First-principles data

YRhH6 (R-3m, No. 166) by PET-OMat-S (machine-learned potential) => volume of the unit cell (hexagonal axes, Z = 3) 198.5 Å³
HfNi4Ir (F-43m) by r2SCAN => volume of the unit cell (Z = 4) 298.3 Å³
Cu4O3 (I41/amd, No. 141) by BLYP => volume of the unit cell (28 atoms) 361.2 Å³, volume per atom 12.90 Å³
Cu7GaAl4 (P-1, No. 2) by r2SCAN => volume of the unit cell (Z = 1) 152.5 Å³
CeGa (R-3m, No. 166) by r2SCAN => volume of the unit cell (hexagonal axes, Z = 3) 129.2 Å³
Cd4Se3S (P-43m, No. 215) by Stillinger-Weber (force field) => volume of the unit cell 215.6 Å³, number of atoms in the cell 8
CaNiP4O12 (C2/c, No. 15) by r2SCAN+U => volume of the unit cell 913.0 Å³, number of formula units Z 4
Cu5Al4 (I4/mmm, No. 139) by r2SCAN+rVV10 => volume of the unit cell 229.5 Å³, number of atoms in the cell 18
Ca4MgTe4S (Immm, No. 71) by PET-MAD-S 1.6 (machine-learned potential) => volume of the unit cell 590.1 Å³, number of formula units Z 2
Pd2SiGe (Pmc21, No. 26) by PBEsol => volume of the unit cell 121.5 Å³, number of formula units Z 2
Ti2SnCN2 (P3m1, No. 156) by PBEsol => volume of the unit cell 63.87 Å³, number of atoms in the cell 6
Al6P3Sb2As (C2, No. 5) by PET-MAD-S 1.6 (machine-learned potential) => volume of the unit cell 568.8 Å³, number of formula units Z 2